Crystal & Symmetry & Method & Result \\
\hline
ordered Rb0.4Na0.6Br & C2/m, monoclinic & r2SCAN+rVV10 & volume of the conventional unit cell 633.2 Å³; number of atoms in the cell 20 \\
Pd2Sm3Ge3 & Cmcm, orthorhombic & DFT-r2SCAN & conventional cell volume (Z = 4) 684.8 Å³ \\
HfSiO4 & P2, monoclinic & DFT-PBEsol & volume of the conventional unit cell (Z = 3) 299.9 Å³ \\
PbW2P & Cmm2, orthorhombic & DFT-r2SCAN & unit-cell volume 140.9 Å³; number of atoms in the cell 8 \\
TiW4 & R-3m & PET-OMat-S (machine-learned potential) & unit cell volume (hexagonal axes) 241.1 Å³; number of atoms in the cell 15; volume per atom 16.08 Å³ \\
ordered Na0.5Li0.5RuS3 & C2, monoclinic & MACE-MPA-0 (machine-learned potential) & volume of the conventional unit cell (20 atoms) 369.7 Å³; volume per atom 18.49 Å³ \\
Ni4Ta2Ca & I4/mmm, tetragonal & DFT-r2SCAN & unit-cell volume 211.3 Å³; number of formula units Z 2; volume per atom 15.09 Å³ \\
Sn2Si4C3Ge3 & P3m1, trigonal & rev-vdW-DF2 & cell volume V (Z = 1) 206.9 Å³ \\
HgCdSe2 & Pmn2_1, orthorhombic & Stillinger-Weber (force field) & volume of the conventional unit cell 223.3 Å³; number of formula units Z 2 \\
Ho2Ba3P4S16 & Pbcn, orthorhombic & r2SCAN+rVV10 & cell volume V (100 atoms) 2455 Å³ \\
K4ZrO4 & P-1 & r2SCAN+rVV10 & volume of the unit cell 360.7 Å³; number of formula units Z 2 \\
Zn2ZrCa & P4/mmm, tetragonal & DFT-r2SCAN & conventional cell volume (4 atoms) 83.60 Å³ \\
hcp Ag & - & PET-OMat-S (machine-learned potential) & cell volume V 35.70 Å³; number of atoms in the cell 2; volume per atom 17.85 Å³ \\
SrH2S2 & P-3m1, trigonal & DFT (LDA) & unit cell volume 99.13 Å³; number of formula units Z 1 \\
ZnPd5 & P-62m, hexagonal & DFT-r2SCAN & volume of the unit cell 88.21 Å³; number of formula units Z 1 \\
Co2Ni4AlGe5 & I4/mmm & DFT-r2SCAN & cell volume (24 atoms) 292.9 Å³ \\
Mo3Al4Si2 & C2 & DFT-r2SCAN & unit cell volume (Z = 4) 522.4 Å³; volume per atom 14.51 Å³ \\
Cs8SI3Cl3 & R-3m & r2SCAN+rVV10 & cell volume V (hexagonal axes) 2326 Å³; number of formula units Z 3 \\
Y2Sc5N7 & C2/m, monoclinic & DFT-PBEsol & unit-cell volume (Z = 2) 338.7 Å³ \\
Al18Zn5O32 & Cmm2, orthorhombic & DFT-HSE06 & cell volume V (110 atoms) 1035 Å³ \\
rutile-type CaBr2 & - & PET-OMAD-S (machine-learned potential) & unit-cell volume 196.0 Å³; number of formula units Z 2 \\
NbRuGaO6 & P312, trigonal & DFT-r2SCAN & volume of the unit cell 95.31 Å³; number of formula units Z 1 \\
SO2 & Aea2, orthorhombic & rev-vdW-DF2 & volume of the conventional unit cell (12 atoms) 213.7 Å³ \\
TlO & R-3m, rhombohedral & DFT-r2SCAN & unit cell volume (hexagonal axes) 199.4 Å³; number of formula units Z 6; volume per atom 16.62 Å³ \\
Pd2Pt2Ba2As3 & I-4m2, tetragonal & DFT-PBEsol & volume of the unit cell (18 atoms) 385.7 Å³ \\
ordered Cd0.8Zn0.2S0.6Te0.4 & R3m, rhombohedral & DFT (LDA) & unit cell volume (hexagonal axes, 30 atoms) 798.3 Å³ \\
AgPtTi & I4mm, tetragonal & MACE-MPA-0 (machine-learned potential) & unit cell volume (6 atoms) 98.79 Å³ \\
ordered Si0.5Ge0.3Sn0.2 & R3m, rhombohedral & DFT-PBEsol & volume of the conventional unit cell (hexagonal axes, 30 atoms) 695.7 Å³ \\
BaSrMgZn & F-43m & DFT-r2SCAN & unit cell volume 567.7 Å³; number of atoms in the cell 16; volume per atom 35.48 Å³ \\
Mg12CuBS14 & P1, triclinic & r2SCANh & unit cell volume 595.6 Å³; number of formula units Z 1; volume per atom 21.27 Å³ \\
La3Ag5MgCa3 & Imm2, orthorhombic & HISS & cell volume 671.4 Å³; number of atoms in the cell 24 \\
ZrCu2Na2S4 & C2/m, monoclinic & DFT-r2SCAN & volume of the unit cell (Z = 2) 333.0 Å³ \\